crystal; symmetry; system; method; remark; formation energy (EF = Eg/2) [eV]
SrY2S4; Cmcm; La on Sr's site, in the growth that favours it most; r2SCAN+rVV10 with HSE06 band edges; Its formation energy is below zero at every Fermi level, so either the crystal takes up this defect in bulk, or a competing phase that would limit it isn't listed; -1.35
orthorhombic Sc2Te3; #70; scandium vacancy, at (0.12, 0.12, 0.37), Wyckoff 16g, synthesis conditions most conducive to this defect; r2SCAN+rVV10 with HSE06 band edges; -; 0.91
Wadsley–Roth Nb9O21(PO4); #82; hydrogen in an interstitial position, under the most favorable growth conditions for the defect; r2SCAN with HSE06 band edges; "further charges may be stable; By its imaginary polar vibration the perfect crystal would distort at 0 K, and these numbers are for the undistorted form"; -0.74
Y2OS2; P21/c; interstitial Y, in the growth that favours it most; r2SCAN with HSE06 band edges; further charges may be stable; 4.28
orthorhombic YSi3N5; #19; hydrogen in an interstitial position, under the most favorable growth conditions for the defect; r2SCAN with HSE06 band edges; -; 1.03
orthorhombic TlGeS2; #62; bromine incorporated on the sulfur sublattice, Wyckoff 4c, x = 0.01, y = 0.25, z = 0.92, in the chemical potential limit that most favors the defect; r2SCAN+rVV10 with HSE06 band edges; -; 0.55
monoclinic CaAcAgTe3; #11; silver-on-calcium antisite defect, under the most favorable growth conditions for the defect; r2SCAN+rVV10 with HSE06 band edges; further charges may be stable; 0.61
orthorhombic PtSiSb; #61; tin incorporated on the antimony sublattice, under the most favorable growth conditions for the defect; r2SCAN with HSE06 band edges; -; 0.22
rhombohedral Ba2MgC6O6N6; #148; lanthanum incorporated on the barium sublattice, at the chemical potentials of the host's decomposition phases; r2SCAN with HSE06 band edges; further charges may be stable; 0.48
Ba3Al(BO3)3; R-3; interstitial H, in the growth that favours it most; r2SCAN with HSE06 band edges; -; 1.81
monoclinic Sc4SeS5; #12; scandium vacancy, 4i site at (0.49, 0, 0.73), under the growth conditions most favorable for the defect; r2SCAN with HSE06 band edges; further charges may be stable; 1.57
tetragonal AgCuHgGeS4; #82; magnesium incorporated on the copper sublattice, under the most favorable growth conditions for the defect; r2SCAN with HSE06 band edges; -; 0.21
sulvanite-type Cu3NbS4; -; native copper interstitial, under the most favorable growth conditions for the defect; r2SCAN with HSE06 band edges; -; 0.80
cubic Zn8TeSe7; #216; hydrogen in an interstitial position, under the most favorable growth conditions for the defect; r2SCAN with HSE06 band edges; -; 1.98
GaAl3O6; P-1; interstitial Ga, in the growth that favours it most; r2SCAN with HSE06 band edges; further charges may be stable; 4.33
orthorhombic ZnSiAsP; #24; niobium incorporated on the silicon sublattice, under the most favorable growth conditions for the defect; r2SCAN with HSE06 band edges; -; 2.21
α-NdB3O6; -; germanium incorporated on the boron sublattice, 8f position, fractional coordinates 0.23, 0.43, 0.08, synthesis conditions most favouring the defect; r2SCAN with HSE06 band edges; further charges may be stable; 1.66
Y3IrO6; R-3; Ir vacancy, site 3a at 0 0 0, in the growth that favours it most; r2SCAN with HSE06 band edges; further charges may be stable; -2.33
monoclinic Mg2CdSe3; #9; indium incorporated on the cadmium sublattice, under the most favorable growth conditions for the defect; r2SCAN+rVV10 with HSE06 band edges; further charges may be stable; -0.18
tetragonal SrSnO3; -; lanthanum incorporated on the strontium sublattice, under the most favorable growth conditions for the defect; r2SCAN with HSE06 band edges; -; -1.31
monoclinic KBaYSi2O7; #14; barium-on-potassium antisite defect, under the most favorable growth conditions for the defect; r2SCAN with HSE06 band edges; further charges may be stable; -0.95
rock-salt SrO; Fm-3m; interstitial O, in the growth that favours it most; r2SCAN with HSE06 band edges; -; 1.66
ZnSnAsP; I212121; Zn vacancy, in the growth that favours it most; r2SCAN with HSE06 band edges; further charges may be stable; 1.66
tetragonal Ga2AlSb3; #119; aluminum vacancy, under the most favorable growth conditions for the defect; r2SCAN+rVV10 with HSE06 band edges; -; 1.57